Calculated properties

With optB86b-vdW, we obtain for PON in I212121 a volume of the conventional unit cell of 147.5 Å³ and a number of atoms in the cell of 12.
Calculations on AgZrTa in Cmme with r²SCAN yield a cell volume V (Z = 4) of 231.3 Å³.